DFT results

beta-gallium nitride by MACE-MPA-0 (machine-learned potential) -> volume of the unit cell 93.44 Å³, number of formula units Z 4, volume per atom 11.68 Å³
MgCdSe2 (P63mc) by PBE -> cell volume 226.6 Å³, number of formula units Z 2, volume per atom 28.32 Å³
LaHfSbO₆ (P312) by r2SCAN -> cell volume V 129.9 Å³, number of formula units Z 1
Ni₅Zn₂As (I4/mmm) by r2SCAN+rVV10 -> cell volume (16 atoms) 180.3 Å³
zinc-blende Si₀.₅Ge₀.₅ by GFN1-xTB (tight binding) -> unit cell volume 185.1 Å³, number of atoms in the cell 8, volume per atom 23.14 Å³
aluminum arsenite (R-3) by PBE0 -> cell volume (hexagonal axes) 435.3 Å³, number of atoms in the cell 30, volume per atom 14.51 Å³
RhCo₃Ag₃Au (P-4m2) by MACE-MPA-0 (machine-learned potential) -> volume of the conventional unit cell (Z = 1) 119.1 Å³
PdSnS₄ (P-1) by SevenNet-l3i5+D3(BJ) (machine-learned potential) -> volume of the conventional unit cell 120.5 Å³, number of formula units Z 1, volume per atom 20.08 Å³
DyHS (P4/nmm) by r2SCAN+rVV10 -> volume of the unit cell 90.60 Å³, number of formula units Z 2
Sc₃BiO₄Se₂ (Amm2) by PBEsol -> volume of the unit cell 309.9 Å³, number of atoms in the cell 20, volume per atom 15.49 Å³
Pt7Cu (Fm-3m) by PBEsol -> conventional cell volume (Z = 4) 467.9 Å³, volume per atom 14.62 Å³
LaCo₂Al₃ (Cmcm) by r2SCAN -> unit cell volume (24 atoms) 407.0 Å³